Calculated properties

Ni2Nb2GeSi in No. 26 was studied in DFT-r2SCAN, where its elastic constant (C44) equals 76.0 GPa, its elastic constant (C55) equals 94.1 GPa and its elastic constant (C66) equals 127 GPa.

Within r2SCAN+U, AgNiSO4F in No. 2 is found to have an elastic constant (C44) of 29.6 GPa, an elastic constant (C55) of 25.7 GPa, an elastic constant (C66) of 41.4 GPa, an elastic constant (C14) of -13.9 GPa, an elastic constant (C15) of 16.7 GPa and an elastic constant (C16) of -21.9 GPa.

Within DFT-r2SCAN, GaCo2Fe8 in No. 12 is found to have an elastic constant (C46) of 4.9 GPa.

Ni4Y3B4C3 in No. 139 was studied in DFT-r2SCAN, where its elastic constant (C11) equals 299 GPa, its elastic constant (C12) equals 115 GPa, its elastic constant (C13) equals 125 GPa, its elastic constant (C33) equals 284 GPa, its elastic constant (C44) equals 75.0 GPa and its elastic constant (C66) equals 134 GPa.

Ba3Ge5 in No. 63 was studied in DFT-r2SCAN, where its elastic constant (C11) equals 69.7 GPa, its elastic constant (C12) equals 23.1 GPa, its elastic constant (C13) equals 21.6 GPa, its elastic constant (C22) equals 64.3 GPa, its elastic constant (C23) equals 21.5 GPa and its elastic constant (C33) equals 86.6 GPa.

Within DFT-r2SCAN, SnZnIrRu in No. 216 is found to have an elastic constant (C11) of 330 GPa, an elastic constant (C12) of 160 GPa and an elastic constant (C44) of 108 GPa.

Within r2SCAN+rVV10, C4H17B11 in No. 11 is found to have an elastic constant (C46) of -2.0 GPa.

Within DFT-r2SCAN, CuPt2SrSi2 in No. 164 is found to have an elastic constant (C11) of 210 GPa, an elastic constant (C12) of 130 GPa, an elastic constant (C13) of 57.7 GPa, an elastic constant (C33) of 143 GPa, an elastic constant (C44) of 35.3 GPa and an elastic constant (C14) of 23.1 GPa.

Within r2SCAN+U, RhNiAg2O4 in No. 10 is found to have an elastic constant (C46) of -1.7 GPa.

Within DFT-r2SCAN, CsIF2 in No. 194 is found to have an elastic constant (C11) of 19.4 GPa, an elastic constant (C12) of 11.3 GPa, an elastic constant (C13) of 10.6 GPa, an elastic constant (C33) of 14.4 GPa and an elastic constant (C44) of 0.0 GPa.

Within DFT-r2SCAN, PdAs2O6 (palladium metaarsenate) in No. 162 is found to have an elastic constant (C11) of 376 GPa, an elastic constant (C12) of 159 GPa, an elastic constant (C13) of 87.0 GPa, an elastic constant (C33) of 194 GPa, an elastic constant (C44) of 69.4 GPa and an elastic constant (C15) of 17.0 GPa.

Within DFT-r2SCAN, AuV4C2As in No. 187 is found to have an elastic constant (C11) of 334 GPa, an elastic constant (C12) of 125 GPa, an elastic constant (C33) of 309 GPa and an elastic constant (C44) of 87.5 GPa.